Crystal	Space group	Theory	Doping-limit window width [eV]
yttrium indium oxide (Y<sub>3</sub>InO<sub>6</sub>)	Ia-3, #206	derived from HSE06, and from the study of doping limits (r2SCAN, against HSE06's band edges)	3.18